| Crystal | Space group | Method | Result |
|---|---|---|---|
| cadmium(II) sulfide | P63/mmc, no. 194 | PBE+D3(BJ) | volume of the conventional unit cell (Z = 2) 80.70 Å³ |
| PtSnO4 | Cmmm, no. 65 | HSE06 | unit cell volume (12 atoms) 136.4 Å³ |